Computed values

Ni2ScLaSi2 (P-3m1) by r2SCAN meta-GGA -> unscreened free-electron (Drude) plasma energy 3.82 eV, lowest unscreened intraband plasma energy over electric-field directions 3.43 eV, lowest plasmon frequency 14.88 eV, solar absorptivity of the opaque material 52 %, daylight transmission at 10 nm thickness 33 %, energy width ΔE of the hyperbolic window 0.00 eV
SnZr3P (Cmcm) by r2SCAN meta-GGA -> unscreened free-electron (Drude) plasma energy 2.88 eV, lowest unscreened intraband plasma energy over electric-field directions 2.43 eV, lowest plasmon frequency 17.14 eV, solar absorptivity of the opaque material 48 %, daylight transmission at 10 nm thickness 29 %, energy width ΔE of the hyperbolic window 0.00 eV
InCo4Hf (F-43m) by r2SCAN meta-GGA -> unscreened free-electron (Drude) plasma energy 3.20 eV, lowest plasmon frequency 15.86 eV, Q_LSP (−ε′/ε″) at 633 nm 0.08, solar absorptivity of the opaque material 40 %, daylight transmission at 10 nm thickness 18 %, interband ε_2 averaged over 800–2500 nm 41
InCuSm (P-62m) by r2SCAN meta-GGA -> unscreened free-electron (Drude) plasma energy 3.43 eV, lowest unscreened intraband plasma energy over electric-field directions 2.51 eV, lowest plasmon frequency 12.91 eV, solar absorptivity of the opaque material 44 %, daylight transmission at 10 nm thickness 23 %, energy width ΔE of the hyperbolic window 0.00 eV
Ca2Ag3Zn2 (C2/m) by r2SCAN meta-GGA -> unscreened free-electron (Drude) plasma energy 5.03 eV, lowest unscreened intraband plasma energy over electric-field directions 3.94 eV, lowest plasmon frequency 9.12 eV, Q_LSP (−ε′/ε″) at 633 nm 1.2, solar absorptivity of the opaque material 27 %, daylight transmission at 10 nm thickness 39 %
Nb3C2As (P63/mmc) by r2SCAN meta-GGA -> unscreened free-electron (Drude) plasma energy 4.68 eV, lowest unscreened intraband plasma energy over electric-field directions 4.58 eV, lowest plasmon frequency 22.05 eV, Q_LSP (−ε′/ε″) at 633 nm 0.28, solar absorptivity of the opaque material 35 %, daylight transmission at 10 nm thickness 19 %
YZr3 (Cmcm) by r2SCAN meta-GGA -> unscreened free-electron (Drude) plasma energy 3.11 eV, lowest unscreened intraband plasma energy over electric-field directions 2.67 eV, lowest plasmon frequency 7.35 eV, Q_LSP (−ε′/ε″) at 633 nm 0.08, solar absorptivity of the opaque material 39 %, daylight transmission at 10 nm thickness 17 %
Y12Cu5Al (Immm) by r2SCAN meta-GGA -> unscreened free-electron (Drude) plasma energy 1.70 eV, lowest unscreened intraband plasma energy over electric-field directions 1.54 eV, lowest plasmon frequency 12.37 eV, Q_LSP (−ε′/ε″) at 633 nm 0.42, solar absorptivity of the opaque material 41 %, daylight transmission at 10 nm thickness 32 %
GaCu2Sr2 (C2/c) by r2SCAN meta-GGA -> unscreened free-electron (Drude) plasma energy 2.88 eV, lowest unscreened intraband plasma energy over electric-field directions 2.26 eV, lowest plasmon frequency 10.23 eV, Q_LSP (−ε′/ε″) at 633 nm 0.52, solar absorptivity of the opaque material 37 %, daylight transmission at 10 nm thickness 35 %
Ni2Ti4Zr (Cmmm) by r2SCAN meta-GGA -> unscreened free-electron (Drude) plasma energy 3.67 eV, lowest unscreened intraband plasma energy over electric-field directions 2.56 eV, lowest plasmon frequency 12.35 eV, Q_LSP (−ε′/ε″) at 633 nm 0.21, solar absorptivity of the opaque material 39 %, daylight transmission at 10 nm thickness 20 %
Ga2MgSc3 (P4/mmm) by r2SCAN meta-GGA -> unscreened free-electron (Drude) plasma energy 2.80 eV, lowest unscreened intraband plasma energy over electric-field directions 2.36 eV, lowest plasmon frequency 13.74 eV, Q_LSP (−ε′/ε″) at 633 nm 0.23, solar absorptivity of the opaque material 42 %, daylight transmission at 10 nm thickness 22 %
ordered YMg0.5Zn1.5Pt2 (P-4m2) by r2SCAN meta-GGA -> unscreened free-electron (Drude) plasma energy 5.07 eV, lowest unscreened intraband plasma energy over electric-field directions 4.97 eV, Q_LSP (−ε′/ε″) at 633 nm 0.34, solar absorptivity of the opaque material 36 %, daylight transmission at 10 nm thickness 31 %, energy width ΔE of the hyperbolic window 0.00 eV
ordered Ba0.5Ca0.5Mg (P4/mmm) by r2SCAN meta-GGA -> unscreened free-electron (Drude) plasma energy 3.81 eV, lowest unscreened intraband plasma energy over electric-field directions 3.48 eV, lowest plasmon frequency 8.71 eV, Q_LSP (−ε′/ε″) at 633 nm 0.37, solar absorptivity of the opaque material 35 %, daylight transmission at 10 nm thickness 36 %
Fe4Mn3 (I4/mmm) by r2SCAN meta-GGA -> unscreened free-electron (Drude) plasma energy 3.25 eV, lowest unscreened intraband plasma energy over electric-field directions 1.46 eV, lowest plasmon frequency 15.39 eV, Q_LSP (−ε′/ε″) at 633 nm 0.05, solar absorptivity of the opaque material 38 %, daylight transmission at 10 nm thickness 17 %
Sr2Ag3Ga (Pmm2) by r2SCAN meta-GGA -> unscreened free-electron (Drude) plasma energy 4.31 eV, lowest unscreened intraband plasma energy over electric-field directions 4.06 eV, lowest plasmon frequency 8.40 eV, Q_LSP (−ε′/ε″) at 633 nm 1.0, solar absorptivity of the opaque material 32 %
Bi2In6Ir (Amm2) by r2SCAN+rVV10 -> unscreened free-electron (Drude) plasma energy 4.37 eV, lowest unscreened intraband plasma energy over electric-field directions 2.94 eV, lowest plasmon frequency 12.53 eV, Q_LSP (−ε′/ε″) at 633 nm 0.41, solar absorptivity of the opaque material 31 %, daylight transmission at 10 nm thickness 14 %